First-principles data

We ran r2SCAN meta-GGA on RbPdNp2S4 (Cmcm) and found that its net magnetic moment μ is 0.88 μB per atom.

When CsRb2Mo3F12 (R-3m) is calculated with r²SCAN+U, the net magnetic moment μ is 0.50 μB per atom.

When Co7Zn (P-6m2) is calculated with r2SCAN meta-GGA, the net magnetic moment μ is 1.53 μB per atom.

When MnPtAsO6 (C2/c) is calculated with r²SCAN+U, the net magnetic moment μ is 0.44 μB per atom.

We ran rVV10 on CuBrCl (P2/m) and found that its net magnetic moment μ is 0.15 μB per atom.

We ran r2SCAN meta-GGA on NpPt6B2 (P6/mmm) and found that its net magnetic moment μ is 0.00 μB per atom.

We ran rVV10 on hcp Ho (remark: 4f moments left out) and found that its net magnetic moment μ is 0.00 μB per atom. Measurements on it find a saturation moment per atom of 10.34 μB (magnetization).

When ZrSiPo (P4/nmm) is calculated with rev-vdW-DF2, the net magnetic moment μ is 0.00 μB per atom.

We ran r2SCAN meta-GGA on ZrCoPd2 (Pc) (remark: the magnetic order is undecided) and found that its net magnetic moment μ is 0.23 μB per atom.

When CrHfAs2 (P-3m1) (+2% biaxial strain in the (0001) plane) is calculated with r²SCAN+SOC, the net magnetic moment μ is 0.00 μB per atom.

When Y2GaSi (Amm2) is calculated with r2SCAN meta-GGA, the net magnetic moment μ is 0.00 μB per atom.

When an isolated sheet of monoclinic VTe2 (C2/m) (1-layer slab) is calculated with DFT-LDA, the net magnetic moment μ is 0.34 μB per atom.